SnGeS<sub>3</sub> (P2<sub>1</sub>/c, no. 14), H in an interstitial position; DD-RSH-CAM; transition level above valence band (+1/-1) 1.39 eV; transition level below conduction band (+1/-1) 1.06 eV
Ti<sub>2</sub>Ru<sub>3</sub>Sn (P4/mmm, no. 123); DFT-r2SCAN; states at the Fermi level 0.21 per eV per atom
In2AlAs3 (Pmn21); r2SCAN+rVV10; shear modulus 33 GPa; Young's modulus 85 GPa
Hf<sub>2</sub>Se<sub>4</sub>Br<sub>3</sub>Cl (P1, no. 1); HSE06+D3(BJ); hole mass (harmonic mean over directions) 1.470 m_e; highest zone-centre vibration of the computed cell 329.3 cm⁻¹; energy of mixing from HfSe2Cl2 and HfSe2Br2 in the P-1 structure 2.682 meV/atom
SrTeSe<sub>2</sub> (Pm, no. 6), p-type conduction; r2SCAN + spin-orbit coupling (remark: The undoped crystal's own electrons and holes change the coefficient by 10 μV/K or more up to 10¹⁸ per cm³ at 600 K and up to 10¹⁹ at 900 K, and the second set's often at heavier doping and lower temperature too. Those values, of which some even have their sign reversed, hang on the gap, and on giving electrons and holes the same relaxation time. r2SCAN usually makes a gap too narrow. HSE06 gives these bands a gap of 0.78 eV); Seebeck coefficient at 900 K (doping 1e+18 per cm³) -102 μV/K; Seebeck coefficient at 900 K (doping 1e+19 per cm³) 267 μV/K; Seebeck coefficient at 900 K (doping 1e+20 per cm³) 253 μV/K; Seebeck coefficient at 900 K (doping 1e+21 per cm³) 106 μV/K
Ti<sub>2</sub>NiRuSb<sub>2</sub> (I-42d, no. 122); DFT-r2SCAN; electron density of states mass 1.7 m_e; effective density of conduction states at 300 K 5.7e+19 per cm³; distance to the next conduction band 0.00 eV; hole mass 0.99 m_e; hole density of states mass 0.92 m_e; effective density of valence states at 300 K 2.2e+19 per cm³
TlPb5Sn2S4Se4 (P-1), far pair; DFT-PBEsol; interaction energy of the pair (negative for attraction) 0.046 eV
Li<sub>3</sub>Cd<sub>2</sub>In<sub>3</sub> (112) (Immm, no. 71); r2SCAN+rVV10; work function 3.9 eV